- amorphous Si$_{0.74}$Y$_{0.15}$Ca$_{0.11}$O$_{0.761}$N$_{0.703}$: r2SCAN+rVV10 (remark: a learned potential made the glass; this method failed its lab check; its conductivities tend to be low) Allen-Feldman thermal conductivity (600 K) 1.12 W/(m K)